First-principles data

Within r2SCAN meta-GGA, tetragonal In₂ZrSc (space group P4/mmm, tetragonal) is found to have a V_zz(Sc) of 1.15 ×10²¹ V/m², an EFG asymmetry parameter η at the Sc site of 0.00, an abs(C_Q) for Sc of 6.13 MHz, a highest Sc NQR frequency of 1.31 MHz, a V_zz(Zr) of 5.12 ×10²¹ V/m² and an EFG asymmetry parameter η at the Zr site of 0.00.

CoNi4Zn (space group P4/mmm) was studied in r2SCAN meta-GGA, where its cell volume per atom equals 11 Å³ per atom.

Within r2SCAN meta-GGA, tetragonal In₂ScLa₉ (space group P4/mmm, tetragonal) is found to have a V_zz(Sc) of -0.52 ×10²¹ V/m², an EFG asymmetry parameter η at the Sc site of 0.00, an abs(C_Q) for Sc of 2.76 MHz, a highest Sc NQR frequency of 0.592 MHz, a V_zz(In) of 1.70 ×10²¹ V/m² and an EFG asymmetry parameter η at the In site of 0.00.

Within r2SCAN meta-GGA, the neutral As vacancy (VAs) (site 1 of 2) in tetragonal CdAs₂ (space group P4₁2₁2, tetragonal) (24-site supercell, μ_As at the As-rich limit) is found to have a defect formation energy of 1.7 eV.